Calculated properties

Task: estimate the r2SCAN+U+rVV10 result for BaNi3V2O10H2 (#166) (remark: the magnetic order is undecided).
Answer: net magnetic moment per formula unit 2.00 μB

Task: estimate the r²SCAN result for CoNbTi4 (#123).
Answer: net magnetic moment per formula unit 0.53 μB

Task: estimate the r2SCAN+U result for Fe3Li5O8 (#22).
Answer: total magnetic moment 3.00 μB/formula unit

Q: What does HSE06 give for Ni8Zn7AgO16 (#166) (remark: the magnetic order is undecided)?
A: The total magnetic moment is 3.00 μB/formula unit.